Formula; Symmetry; Theory; Result
Ac3CuAl2O9; P-3m1; r²SCAN shifted to the HSE06 gap; "refractive index at long wavelengths 2.25; electronic permittivity 5.06; refractive index at 589 nm 2.50; birefringence at long wavelengths 0.064; birefringence at 589 nm 0.152; onset of direct absorption at 1 per μm 2.41 eV"
Rb3HgZn2F9; P-3m1; r²SCAN shifted to the HSE06 gap; "refractive index at long wavelengths 1.55; electronic permittivity 2.42; refractive index at 589 nm 1.57; birefringence at long wavelengths 0.003; birefringence at 589 nm 0.003; Abbe number 56"